Computed values

| Compound | Theory | n-type Schottky barrier height [eV] |
|---|---|---|
| interface between Re(0001) and ZrO2(101) (tetragonal zirconia type) | r²SCAN+rVV10 with HSE06 band edges | 1.71 |